compound	space group	theory	result
K3Ge2Nb3O13	P-62m	r2SCAN	mean net atomic charge of K from Bader analysis 0.87 e; mean net atomic charge of Ge from Bader analysis 2.50 e; mean net atomic charge of Nb from Bader analysis 2.94 e; mean net atomic charge of O from Bader analysis -1.26 e
Rb2PaMoO6	I4/mmm	r2SCAN	mean net atomic charge of Rb from Bader analysis 0.84 e; mean net atomic charge of Pa from Bader analysis 2.91 e; mean net atomic charge of Mo from Bader analysis 2.62 e; mean net atomic charge of O from Bader analysis -1.20 e
MnPd14Bi	P4/mmm	r2SCAN	mean net atomic charge of Mn from Bader analysis 0.98 e; mean net atomic charge of Pd from Bader analysis -0.12 e; mean net atomic charge of Bi from Bader analysis 0.76 e
In2TeCl	Pmmn	r²SCAN+rVV10	mean net atomic charge of In from Bader analysis 0.73 e; mean net atomic charge of Te from Bader analysis -0.69 e; mean net atomic charge of Cl from Bader analysis -0.77 e
Mg2AuAl	P63/mmc	r2SCAN	mean net atomic charge of Mg from Bader analysis 1.53 e; mean net atomic charge of Au from Bader analysis -4.25 e; mean net atomic charge of Al from Bader analysis 1.18 e
Ba2NiGe	R3m	r²SCAN+rVV10	mean net atomic charge of Ba from Bader analysis 0.80 e; mean net atomic charge of Ni from Bader analysis -0.58 e; mean net atomic charge of Ge from Bader analysis -1.02 e
Fr2KCuF6	Fm-3m	r2SCAN	mean net atomic charge of Fr from Bader analysis 0.94 e; mean net atomic charge of K from Bader analysis 0.89 e; mean net atomic charge of Cu from Bader analysis 1.74 e; mean net atomic charge of F from Bader analysis -0.75 e
Ta2NiTeSe4	Cmcm	r²SCAN+rVV10	mean net atomic charge of Ni from Bader analysis -0.03 e; mean net atomic charge of Ta from Bader analysis 1.75 e; mean net atomic charge of Te from Bader analysis -0.36 e; mean net atomic charge of Se from Bader analysis -0.77 e